gamma-selenious anhydride, -3% biaxial strain parallel to (001)
functional: r2SCAN+D3(BJ)
electron band mass: 1.64 m₀

cubic Tl6MgI2Br6 [Fm-3m, cubic]
functional: r2SCAN+rVV10
electron band mass: 0.65 m₀

rhombohedral SrNi(SeO4)2 [R-3, rhombohedral]
functional: r2SCAN+U
electron band mass: 0.52 m₀

K2NiIO6 [C2/m]
functional: r²SCAN
electron band mass: 6.30 m₀

rhombohedral GdCuO3 [R-3c, rhombohedral]
functional: r²SCAN
electron band mass: 1.50 m₀

monoclinic ScCuSSe [C2/m, monoclinic]
functional: HISS
electron band mass: 0.94 m₀

rhombohedral SrGa2PtO6 [R-3, rhombohedral]
functional: r²SCAN
remark: doubtful
electron band mass: 2.01 m₀

triclinic CuAgHgGeS3Te [P1, triclinic]
functional: r2SCAN+D3(BJ)
remark: doubtful: the gap is so narrow that the bands may be inverted
electron band mass: 0.07 m₀